Formula, Symmetry, System, Theory, Single-shot GW effective mass of holes in the lightest direction [m0], G₀W₀ quasiparticle hole mass in the direction of largest mass [m0], Assured hole density-of-states effective mass (G0W0) [m0], "Nv*K* (holes, G_0W_0)", Assured Fermi surface complexity factor for holes from G0W0
zinc-blende CdTe, F-43m, "start: r²SCAN, carriers: holes", G0W0@r2SCAN, 0.53, 0.53, 0.83, 1.9, 1.9
ScGeSe3, R-3, "start: r²SCAN, carriers: holes", G0W0@r2SCAN, 1.11, 2.00, 1.10, 2.3, 1.7